Computed values

r2SCAN+rVV10 gives MoZrSe₂Te₂ in P2/m a cell volume per atom of 25.7 Å^3/atom. r2SCAN with HSE06 band edges gives a strontium antisite on the magnesium site (Sr_{Mg}) in MgSrGe in Pnma (in the growth limit that most favours this defect) an E_form at the VBM (q = 0) of 0.59 eV. r2SCAN gives Sc2Co4GaGe3 in P-4m2 a per-atom electron population of the occupied Sc(3d) states of 1.8, an occupied Sc 3d band centre relative to E_F of -2.16 eV, a per-atom electron population of the occupied Co(3d) states of 8.0, an occupied Co 3d band centre relative to E_F of -1.66 eV, a per-atom electron population of the occupied Ga(4s) states of 1.2 and an occupied Ga 4s band centre relative to E_F of -7.08 eV. r2SCAN+rVV10 predicts that La3N2 in P-3m1 has a reflectivity for light of wavelength 450 nm of 22 %, a reflectivity for light of wavelength 550 nm of 21 %, a reflectivity for light of wavelength 633 nm of 38 % and a reflectivity for light of wavelength 650 nm of 40 %. HSE06 gives a nitrogen antisite on the aluminum site (N_{Al}) in 4H-AlN (2a (0, 0, 0)) (remark: further charges may be stable) a (2+/+) level relative to the valence band maximum of 1.45 eV, a (2+/+) level's depth below the conduction band minimum of 3.85 eV, a (+/0) level relative to the valence band maximum of 2.20 eV, a (+/0) level's depth below the conduction band minimum of 3.11 eV, a (0/-) level relative to the valence band maximum of 2.90 eV and a (0/-) level's depth below the conduction band minimum of 2.41 eV. r2SCAN predicts that Y₄Eu₄Ba in I4/mmm has a c13 of 20.18 GPa, a c33 of 29.66 GPa, a c44 of 21.67 GPa, a max. atomic spin moment m_s of 7.197 Bohr magnetons, an isotropic Poisson ratio (VRH) of 0.272 and a longitudinal sound velocity v_l (polycrystalline) of 2.672 km/s. r2SCAN predicts that La3Mg4Rh4 in Immm has a ⟨V_Bader⟩(La) of 22.7 Å3, a ⟨V_Bader⟩(Mg) of 7.3 Å3 and a ⟨V_Bader⟩(Rh) of 35.0 Å3. r2SCAN gives Ni₂La₃B₂N₃ in I4/mmm a T_c assuming an effective Coulomb repulsion μ* of 0.10 of 2.5 K and a T_c assuming an effective Coulomb repulsion μ* of 0.16 of 0.64 K.